Ba3Al3As5 (R-3c, rhombohedral), O replacing As, site 18e at 0.63 0 0.25 / r2SCAN+rVV10 with HSE06 band edges / (+1/-1) charge transition level above the VBM: 1.49 eV / (+1/-1) charge transition level below the CBM: 0.46 eV
sillenite Bi12TiO20, N replacing O, site 8c at 0.19 0.19 0.19 / hybrid DFT (HSE06) / (+3/+2) charge transition level above the VBM: 1.25 eV / (+3/+2) charge transition level below the CBM: 2.28 eV
BaSr3O4 (Cmmm), La on Sr's site, site 2b at 0.5 0 0 / hybrid DFT (HSE06) / (+1/0) charge transition level above the VBM: 4.16 eV / (+1/0) charge transition level below the CBM: 0.01 eV
2H-WSe2, Ga replacing W / DD-RSH-CAM (remark: further charges may be stable) / (0/-1) charge transition level above the VBM: 0.59 eV / (0/-1) charge transition level below the CBM: 0.93 eV